According to r2SCAN+U shifted to the HSE06 gap, MgFe$_{2}$SbO$_{6}$ (space group P1, no. 1) has a calculated absorption onset energy minus bandgap of 1.22 eV, a lowest photon energy with direct absorption coefficient α$_{dir}$ ≥ 10 μm⁻¹ of 2.85 eV, a coefficient of direct absorption for 589 nm light of 0.00 per μm and a photovoltaic efficiency limit of a 0.5 μm film from direct optical transitions of 5.1 %.

At the r2SCAN+rVV10 shifted to the HSE06 gap level, Cs$_{3}$Ac$_{3}$PaS$_{8}$ (space group R$\bar{3}$m, no. 166) shows a calculated absorption onset energy minus bandgap of 0.65 eV, a lowest photon energy with direct absorption coefficient α$_{dir}$ ≥ 10 μm⁻¹ of 4.75 eV, a coefficient of direct absorption for 589 nm light of 0.23 per μm and a photovoltaic efficiency limit of a 0.5 μm film from direct optical transitions of 9.3 %.